Calculated properties

PBEsol against the same structure relaxed again predicts that δ-HfN (compare: structure) has an energy in PBEsol above the lower structure in its try's report of 19 meV per atom.